Ti4PtSi3 (Pm), +1.5% uniaxial strain along [001] by DFT-PBE => computed energy gap 0.00 eV
Tl₂BiF₇ (Cm) by G0W0 with spin-orbit coupling => computed energy gap 5.36 eV
Ti₃Nb₂C₂N₃ (Imm2), -2.25% biaxial strain in the (001) plane by DFT (r2SCAN) => computed energy gap 0.00 eV
ordered Sn₀.₅Ge₀.₅Se (Cmc2₁), +0.8% biaxial strain in the (100) plane by HSE06@PBE => computed energy gap 0.41 eV